DFT results

Crystal & Symmetry & Theory & Remark & Result \\
\hline
FeCoPt2 & P4/mmm & LDA & - & net magnetic moment per f.u. 5.38 Bohr magnetons \\
Mn$_{2}$Ge & P-62m, no. 189 & r²SCAN & - & M$_{tot}$ 6.26 μB per formula unit \\
Li$_{2}$FeO$_{4}$ & Cmcm, no. 63 & PBEsol & not the ground state & total spin moment 2.00 μB/formula unit \\
FeMnPtAu5 & Pmm2 & r²SCAN & another spin order may be lower & net magnetic moment per f.u. 7.77 Bohr magnetons \\
Y$_{2}$CoCuSn$_{2}$ & P2$_{1}$/m, no. 11 & r²SCAN & - & total magnetic moment per formula unit 0.00 μB \\
BaCa$_{2}$RuFe$_{2}$O$_{9}$ & P3m1, no. 156 & r2SCAN+rVV10 & another spin order may be lower & net moment per formula unit 11.08 μB \\
La$_{7}$BiAuTa$_{7}$O$_{32}$ & P1, no. 1 & r2SCANh & - & magnetic moment per formula unit 0.00 μB \\
CrNiSb$_{2}$ & P-3m1, no. 164 & r²SCAN & - & total spin moment 0.00 μB/formula unit \\
thallium(I) metaborate (TlBO$_{2}$) & P2$_{1}$, no. 4 & r2SCAN+rVV10 & - & total magnetic moment 0.00 μB per formula unit \\
Zn$_{4}$CoO$_{5}$ & P3m1, no. 156 & r2SCAN+U & - & net magnetic moment 0.00 μB per formula unit \\
W$_{2}$CoNi & P4/mmm, no. 123 & PBE & not the ground state & magnetic moment 0.62 μB per formula unit \\
Mn3InGaAs4 & R3m & r2SCAN+rVV10 & - & magnetic moment 0.00 μB per formula unit \\
Ca$_{2}$Sc$_{2}$O$_{5}$ & Cmcm, no. 63 & r²SCAN & - & magnetic moment per formula unit 0.00 μB \\
BaSr$_{2}$Ru$_{3}$O$_{9}$ & P4/mmm, no. 123 & PBE & another spin order may be lower & net magnetic moment 5.75 μB per formula unit \\
NaMoO$_{3}$F & P2$_{1}$/m, no. 11 & r²SCAN & - & magnetic moment per formula unit 0.00 μB \\
Rb$_{3}$ZrF$_{7}$ & P4/mbm, no. 127 & r²SCAN & - & net moment per formula unit 0.00 μB \\
dicalcium plumbide (Ca$_{2}$Pb) & Pnma, no. 62 & r2SCAN+rVV10 & - & net moment per formula unit 0.00 μB \\
iron monoboride (FeB) & Pnma, no. 62 & PBE & - & net magnetic moment 1.20 μB per formula unit \\
Cs2HgZnF6 & Fm-3m & r2SCAN+rVV10 & - & total spin moment 0.00 μB/formula unit \\
Mg5Te4S & I-4m2 & r2SCAN+rVV10 & - & magnetic moment 0.00 μB per formula unit \\
NiSb2O6 & P42/mnm & r²SCAN & - & total spin moment per formula unit 0.00 μB \\
SrNb2O6 & P-3c1 & r²SCAN & - & net moment 0.00 μB/formula unit \\
FeIn31O48 & R-3 & r²SCAN & the magnetic order is undecided & total magnetic moment 5.00 μB/formula unit \\
Cu$_{2}$SCl & P-3m1, no. 164 & r²SCAN & - & magnetic moment 0.00 μB/formula unit \\